{"compound": "MgRuGe", "space_group": "I4mm", "method": "r²SCAN", "volume [Å³ per atom]": 15.2}
{"compound": "Ti₃Pd₄Sb₄", "space_group": "I4̄2m", "system": "free holes", "method": "r2SCAN with spin–orbit coupling", "remark": "The undoped crystal's own electrons and holes change the coefficient by 10 μV/K or more up to 10¹⁸ per cm³ at 600 K and up to 10¹⁹ at 900 K, and the second set's often at heavier doping and lower temperature too. Those values hang on the gap, and on giving electrons and holes the same relaxation time", "highest power factor over relaxation time (300 K) [×10¹⁰ W/(m K² s)]": 20, "highest power factor over relaxation time (600 K) [×10¹⁰ W/(m K² s)]": 43, "highest power factor over relaxation time (900 K) [×10¹⁰ W/(m K² s)]": 57}
{"compound": "HgN6", "space_group": "P21/c", "method": "PBEsol+D3", "theoretical band gap [eV]": 2.37}
{"compound": "fct CoPt", "system": "under uniaxial strain of +2.4% in the [110] direction, other dimensions fixed", "method": "MEAM (force field)", "lowest optical phonon at the zone centre (negative if imaginary) [cm⁻¹]": 164.5}
{"compound": "GaAlN2", "space_group": "P3m1", "method": "r²SCAN", "highest phonon frequency [cm-1]": 836, "highest longitudinal phonon frequency at gamma [cm-1]": 836, "mean phonon frequency [cm-1]": 475, "Debye temperature of the mean phonon frequency [K]": 911, "widest phonon gap [cm-1]": 41, "zero point energy [meV/atom]": 88.3}
{"compound": "TaV₂Ru", "space_group": "F4̄3m", "method": "PET-OMat-S (machine-learned potential)", "lowest optical phonon at the zone centre (negative if imaginary) [cm⁻¹]": 195.4}
{"compound": "BaAu5", "space_group": "P6/mmm", "method": "PBEsol with spin–orbit coupling", "phonon energy below which half of the resistivity at 77 K lies [meV]": 6.6}
{"compound": "In₃AsS₂", "space_group": "Immm", "system": "fixed Sc₃AsS₂ cell", "method": "LDA", "density of states within about 0.2 eV of the Fermi level [states/eV per atom]": 0.250}
{"compound": "ordered Hf₀.₅Zr₀.₅O₂", "space_group": "Pc", "system": "scandium-yttrium pair (Sc_{Hf}–Y_{Zr}), compositionally ordered alloy", "method": "r²SCAN", "binding energy (positive if they attract) (Sc_Hf(0) + Y_Zr(0) → Sc_Hf–Y_Zr(0)) [eV]": 0.15, "binding energy (positive if they attract) (Sc_Hf(-1) + Y_Zr(-1) → Sc_Hf–Y_Zr(-2)) [eV]": -0.12}
{"compound": "Cs₂AgAlAs₂", "space_group": "Ibam", "method": "r2SCAN+rVV10", "electron density of states mass [m_e]": 0.48, "effective density of conduction states at 300 K [per cm³]": 8.4e+18, "distance to the next conduction band [eV]": 0.23, "hole mass [m_e]": 0.81, "hole density of states mass [m_e]": 1.5, "effective density of valence states at 300 K [per cm³]": 4.8e+19}
{"compound": "ScAl₃Ge₃", "space_group": "R3̄", "method": "r²SCAN", "states at the Fermi level [per eV per atom]": 0.16}
{"compound": "Ta₄AlC₂P", "space_group": "P6̄m2", "method": "r²SCAN", "absorption of a small sphere in water (400 to 700 nm) [μm²/μm³]": 12, "absorption of a small sphere in water (700 to 1350 nm) [μm²/μm³]": 5.7}
{"compound": "NaAgNpBr₆", "space_group": "P3̄1c", "method": "r2SCAN+rVV10", "magnetisation [T]": 0.13}
{"compound": "ScHf₃N", "space_group": "Pmn2₁", "method": "r²SCAN", "net magnetic moment [μB per atom]": 0.00}
{"compound": "ordered Rb₂K₀.₅Na₀.₅As", "space_group": "P6̄m2", "method": "r²SCAN", "density [g/cm³]": 2.993, "mean distance to the nearest neighbour [Å]": 3.456, "lattice constant a [Å]": 5.678, "lattice constant c [Å]": 11.00, "mean distance from the As site to its 11 nearest neighbours [Å]": 3.609}
{"compound": "Ni₂Rh", "space_group": "Immm", "method": "r²SCAN", "interband ε2 (0.5 eV)": 105, "interband ε2 (0.75 eV)": 80, "interband ε2 (1 eV)": 56, "interband ε2 (1.25 eV)": 47, "interband ε2 (1.5 eV)": 39, "interband ε2 (2 eV)": 27}
{"compound": "Y₆S₅", "space_group": "C2/m", "method": "r²SCAN", "states at the Fermi level per eV per atom of its element (Y 4d)": 0.67, "states at the Fermi level per eV per atom of its element (S 3p)": 0.061}
{"compound": "Mg₆TiO₈", "space_group": "Fm3̄m", "system": "free holes", "method": "HSE06 with spin–orbit coupling", "Seebeck coefficient at 300 K (doping 1e+18 per cm³) [μV/K]": 783, "Seebeck coefficient at 300 K (doping 1e+19 per cm³) [μV/K]": 585, "Seebeck coefficient at 300 K (doping 1e+20 per cm³) [μV/K]": 387, "Seebeck coefficient at 300 K (doping 1e+21 per cm³) [μV/K]": 194}
{"compound": "ZrCoGe", "space_group": "P4/nmm", "method": "r²SCAN", "permittivity at 633 nm (ε1)": 3.0, "permittivity at 633 nm (ε2)": 19}
{"compound": "(100)-oriented ordered Mg₀.₂₅Hg₀.₇₅Se surface", "space_group": "P4̄3m", "system": "terminated by a half-occupied layer of Hg, with 2 Se beneath", "method": "r2SCAN+rVV10", "surface energy [J/m²]": 0.27}
{"compound": "ErCoC", "space_group": "P42/mmc", "system": "-1.6% uniaxial strain along [100]", "method": "PBEsol+DMFT", "largest lasting moment of a d shell in the paramagnet [μB]": 0.622, "largest instantaneous moment of a d shell [μB]": 1.536, "mass enhancement of the quasiparticles": 2.085}
{"compound": "Mg₃₀ZnNbO₃₂", "space_group": "P4/mmm", "method": "r²SCAN", "mean Bader basin volume (Mg) [Å³]": 4.5, "mean Bader basin volume (Zn) [Å³]": 8.3, "mean Bader basin volume (Nb) [Å³]": 13.7, "mean Bader basin volume (O) [Å³]": 14.0}
{"compound": "Hf₂ZrNi₄Bi₄", "space_group": "I4̄2m", "system": "free holes", "method": "r2SCAN with spin–orbit coupling", "remark": "The undoped crystal's own electrons and holes change the coefficient by 10 μV/K or more up to 10¹⁸ per cm³ at 600 K and up to 10²⁰ at 900 K, and the second set's often at heavier doping and lower temperature too. Those values, of which some even have their sign reversed, hang on the gap, and on giving electrons and holes the same relaxation time. HSE06 gives these bands a gap of 0.63 eV", "Seebeck coefficient at 900 K (doping 1e+18 per cm³) [μV/K]": -95, "Seebeck coefficient at 900 K (doping 1e+19 per cm³) [μV/K]": 153, "Seebeck coefficient at 900 K (doping 1e+20 per cm³) [μV/K]": 329, "Seebeck coefficient at 900 K (doping 1e+21 per cm³) [μV/K]": 157}
{"compound": "Ru4SnGe3", "space_group": "R3", "method": "r²SCAN", "net magnetic moment [μB per atom]": 0.00}